{"compound": "InAl₂Ga₂PAs₄", "space_group": "Cm", "method": "PBEsol0", "ΔE_mix vs. Cm InAl₄PAs₄ and Cm InGa₄PAs₄ [meV/atom]": 0.671}